DFT results

MoMn2C (space group Pnma, No. 62), double counting: fixed, bands: pbesol, kelvin: 600 by PBEsol+DMFT at 600 K with a fixed double counting -> magnetic-ion share of the DMFT DOS at the gap edge where that share is smaller (0 if gapless or if a wide band sets the gap) 0.00 %, electronic heat capacity coefficient by DMFT 16 mJ/(mol K²)
TiNbAl2 (space group P4/mmm, No. 123) by PET-OMAD-S (machine-learned potential) -> softest optical mode frequency at q = 0 (negative if unstable) 231.5 cm^-1, orientation-averaged linear thermal expansion coefficient αL(300 K) 6.857 ppm/K, Grüneisen constant γ at 300 K 1.046, Cp at 300 K 90.52 J/(mol K), standard entropy at 298.15 K 102.24 J/(mol K)
Ti3Co2Ag (space group P4/mmm, No. 123) by r²SCAN -> formation energy relative to the convex hull 72 meV atom⁻¹, cohesive energy 4.61 eV per atom, DOS(EF) 0.63 per eV per atom, unrenormalized Sommerfeld coefficient γ0 8.88 mJ/(mol K²), D_calc 6.99 g/cm3
ScPd2Si (space group Pnma) by r²SCAN -> formation energy relative to the convex hull 0.0 meV atom⁻¹, cohesive energy 5.18 eV per atom, DOS(EF) 0.41 per eV per atom, unrenormalized Sommerfeld coefficient γ0 3.84 mJ/(mol K²), D_calc 7.40 g/cm3